With r2SCAN meta-GGA, we obtain for TcMg3N4 (No. 31) a density of states at the Fermi level of 0.30 per eV per atom.